| crystal | space group | functional | mean Sb–neighbor distance (6 nearest neighbors) [Å] |
|---|---|---|---|
| In6Sb3Te2Se | C2/m, no. 12 | r2SCAN | 3.044 |